First-principles data

TlNbO4 (P2/c) was studied in HSE06, where its conventional cell volume equals 152.4 Å³ and its number of formula units Z equals 2. monoclinic Li₄Ba₂Ca₂Sb₃As (Cm) was studied in MACE-MPA-0 (machine-learned potential), where its unit cell volume equals 645.3 Å³ and its number of formula units Z equals 2.